Calculated properties

* BiCuW2O8 (P-1), (101) surface, ending in O over O and O: r²SCAN specific surface energy 0.4 J m⁻²
* Hf2Ni2Sn intermetallic (#136), (100) slab, 14.0 Å film: r²SCAN specific surface energy 2.0 J m⁻²